DFT results

Hg3Se2Te (Cm)
functional: hybrid DFT (HSE06)
unit cell volume: 376.8 Å³
number of atoms in the cell: 12

ordered U2W0.5Mo0.5 (P6/mmm)
functional: DFT (LDA)
volume of the unit cell: 104.5 Å³
number of atoms in the cell: 6

ZrNbMo2Cr4C4 (I4mm)
functional: hybrid DFT (HSE06)
unit cell volume: 270.5 Å³
number of formula units Z: 2

K2MnS2 (Ibam)
functional: DFT-PBE
unit cell volume (20 atoms): 535.8 Å³

Ca3Tb7Ga2Si4 (C2)
functional: DFT (r2SCAN)
unit cell volume: 830.1 Å³
number of formula units Z: 2

BiGeSbO6 (P-31c)
functional: DFT (r2SCAN)
unit cell volume (Z = 2): 229.3 Å³

Tl3Al3P3SbAs2 (P31m)
functional: DFT-PBEsol
volume of the unit cell (12 atoms): 309.5 Å³

PbSi2Ge3 (F222)
functional: PET-OMAD-S (machine-learned potential)
cell volume V (24 atoms): 582.2 Å³

BaIn2Mg9 (I41/amd)
functional: DFT (r2SCAN)
unit cell volume (Z = 4): 1219 Å³

C2Fe3Ga (P63/mmc)
functional: HISS
remark: doubtful
cell volume (Z = 2): 120.3 Å³

Ag3AsSn6 (R3m)
functional: DFT (r2SCAN)
unit-cell volume (hexagonal axes): 847.8 Å³
number of atoms in the cell: 30

As3K3Mg2O12Zn (C2)
functional: DFT (r2SCAN)
volume of the conventional unit cell (Z = 2): 731.9 Å³